| Compound | Symmetry | System | Functional | Remark | Result |
|---|---|---|---|---|---|
| LaYPd6 | P4/mmm | - | r2SCAN meta-GGA | - | plasma frequency 4.22 eV; v_F,rms 6.93 ×10⁵ m/s; ρλ 19.8 ×10⁻¹⁶ Ω m²; lowest plasma frequency ω_p 4.14 eV; plasma frequency along the direction where it is highest 4.38 eV; figure of merit ρλ along the optimal transport axis 19.4 ×10⁻¹⁶ Ω m² |
| Ba2In2O5 | Ima2 | barium vacancy, in the growth that favours it most | r2SCAN with HSE06 band edges | further charges may be stable | charge-state -1 formation energy (E_F at the VB maximum) 4.59 eV; charge-state -2 formation energy (E_F at the VB maximum) 5.22 eV |
| orthorhombic Si2N2O | Cmc2_1 | interstitial chlorine (Cl_i) diffusion, 1- charge state | r2SCAN meta-GGA | - | E_m along [0 0 1] 0.61 eV |
| langasite-type Sr3Ga3TaSi2O14 | - | electrons in the conduction band | HSE06 + SOC | - | thermopower S with 1e+18 carriers/cm³ at 900 K -617 μV/K; thermopower S with 1e+19 carriers/cm³ at 900 K -420 μV/K; thermopower S with 1e+20 carriers/cm³ at 900 K -233 μV/K; thermopower S with 1e+21 carriers/cm³ at 900 K -84 μV/K |
| KOH·4H2O | P2_1/c | - | r2SCAN+rVV10 | - | ∂E_g/∂p 182 meV/GPa; calculated band-gap deformation potential dE_g/d ln V -3.67 eV; calculated direct band gap deformation potential ∂E_g,dir/∂ln V -3.81 eV; bulk modulus under hydrostatic loading 20.2 GPa |
| Ta2SnO6 (010) surface | C2/m | 7.7 Å film | BEEF-vdW | - | VBM depth below vacuum 5.95 eV |
| RuIr3O8 | Immm | - | r2SCAN meta-GGA | - | mean vibrational wavenumber of the Ru sublattice 272 cm^-1; mean vibrational wavenumber of the Ir sublattice 211 cm^-1; mean vibrational wavenumber of the O sublattice 543 cm^-1 |
| PuF3 | P6_3/m | - | PBEsol+SOC | doubtful | DOS near E_F (about ±0.2 eV) 1.906 states/eV per atom |
| 1T-NiTe2 | P-3m1 | - | DFT-LDA | - | lowest optical phonon frequency at Γ (imaginary shown as negative) 89.98 cm^-1 |
| Cs3Mn2Br7 | I4/mmm | - | r2SCAN+U+rVV10 | - | valence-band hole effective mass within the ab plane 4.6 mₑ; hole eff. mass (c direction) 3.1 mₑ |
| Sc3CoGa5 | Amm2 | - | r2SCAN meta-GGA | - | E_f -0.60 eV per atom |
| Ag6SiO4(SeO4) | I41/amd | - | r2SCAN meta-GGA | - | root mean square atomic displacement (Ag, ∥ c, 298 K) 0.116 Å; 298 K rms displacement ⟨u_⊥c²⟩^(1/2) of silver atoms 0.116 Å; root mean square atomic displacement (Si, ∥ c, 298 K) 0.087 Å; 298 K rms displacement ⟨u_⊥c²⟩^(1/2) of silicon atoms 0.085 Å; root mean square atomic displacement (Se, ∥ c, 298 K) 0.088 Å; 298 K rms displacement ⟨u_⊥c²⟩^(1/2) of selenium atoms 0.089 Å |